DFT results

r2SCAN+rVV10 gives C₂₀H₁₂ClO₂PS (P1̄) a conduction-band effective mass of 8.20 m_e.
r2SCAN+rVV10 gives BaZnCl₄ (Pbcn) a conduction-band effective mass of 0.51 m_e.
DFT (LDA) gives NaCdTeI (R3m) a conduction-band effective mass of 0.34 m_e.
r2SCAN+U gives KMn(PO₄)₂ (P1̄) a conduction-band effective mass of 1.70 m_e.
HLE17 predicts that Zn₃TeN₄ (I4̄2m) has a conduction-band effective mass of 0.15 m_e.
DFT-r2SCAN predicts that DyAl₃C₃ (P6₃/mmc) has a conduction-band effective mass of 0.31 m_e.
DFT-PBEsol gives ordered Mg₀.₅Hg₀.₅S (Pmc2₁) a conduction-band effective mass of 0.16 m_e.
DFT (LDA) gives ordered Ba₀.₅Sr₀.₅LiSF (P4mm) a conduction-band effective mass of 0.56 m_e.